DFT results

AgIn0.65Ga0.35Te2 (I-42d), random alloy | r2SCAN+rVV10 | formation energy -0.3 eV/atom
Y₂NiInSn₅ intermetallic (Amm2, #38) | r2SCAN meta-GGA | formation energy -0.5 eV/atom
yttrium ruthenium lead germanide (Y₃RuPb₃Ge₂) (P6̄2m, #189) | optB86b-vdW (remark: doubtful: it includes the strain energy of another functional's geometry) | formation energy -0.4 eV/atom
francium silver sulfide (FrAg₃S₂) (P3̄m1, #164) | vdW-DF2 (remark: doubtful: it relaxed to a cell whose proportions differ from the given one's by over 8%) | formation energy -0.6 eV/atom